Calculated properties

Sn3SiO8 in C2/m was studied in PET-OMAD-S (machine-learned potential), where its cell volume V equals 263.2 Å³ and its number of formula units Z equals 2.